Calculated properties

Cl8PuSrTl2 (P2/m, #10)
functional: r²SCAN+rVV10
distance to the convex hull: 57 meV atom⁻¹
E_coh per atom: 3.74 eV per atom
crystal density: 4.94 g/cm^3
formation energy with SOC: -1.973 eV per atom

Cs3La2ScSe6 (C2/m, #12)
functional: r²SCAN+rVV10
distance to the convex hull: 23 meV atom⁻¹
E_coh per atom: 4.60 eV per atom
crystal density: 4.96 g/cm^3